formula	space group	system	method	remark	result	experimental value
MnFeO(AsO4)	C2/c	-	r2SCAN+U	-	largest atomic moment 4.22 μB; magnetisation 0.00 T; lead of parallel spins over the best other order -90 meV per magnetic atom	-
LiMgAs	F-43m	-	MS2	-	electron effective mass 0.30 m_e	-
LiPd2Al	I4/mmm	-	r²SCAN	-	volume 13.4 Å³/atom	-
epsilon-TiO	-	-	phonons alone in PBEsol, at 300 K	-	mean free path of electrons at 300 K 21.5 nm	-
TiRuAgCu	I-4m2	-	GGA-PBEsol	-	lowest optical phonon at the zone centre (negative if imaginary) 140.2 cm⁻¹; resistivity from phonons at 300 K (in the basal plane) 35.36 μΩ cm; resistivity from phonons at 300 K (along c) 17.94 μΩ cm; electron-phonon coupling constant λ 0.179; electrons' mean free path at 300 K 11.32 nm	-
MgCoGe	No. 129	-	r²SCAN	the magnetic order is undecided	largest atomic moment 0.36 μB; magnetisation 0.00 T; size of the spin polarisation at Fermi level 0.0 %; lead of parallel spins over the best other order -0.6 meV per magnetic atom	-
ZnO	F-43m	-2% biaxial strain in the (111) plane	HSE06@PBE	-	calculated smallest direct gap 2.468 eV	unstrained ZnO (zinc blende, F-43m): band gap 3.27 eV
RbMnCoH5	No. 74	-	r²SCAN	-	density 3.71 g/cm³; cohesive energy 2.58 eV/atom	-
TaI3Br	No. 12	-	r2SCAN+rVV10	-	density 6.22 g/cm³; energy above competing phases 41 meV/atom; cohesive energy 3.47 eV/atom	-
ErB2C2	No. 127	-	GGA-PBE	-	density 7.08 g/cm³; energy above competing phases -1 meV/atom; states at Fermi level 0.17 per eV per atom	-
LuCuS2	No. 156	-	r²SCAN	-	electronic permittivity 7.68; lowest optical vibration at Γ 81 cm⁻¹; highest vibration at Γ, with the longitudinal shift 360 cm⁻¹; mean frequency of the polar vibrations 166 cm⁻¹	-
MgZnSe2	No. 166	-	GGA-PBEsol	-	bulk modulus 73 GPa	-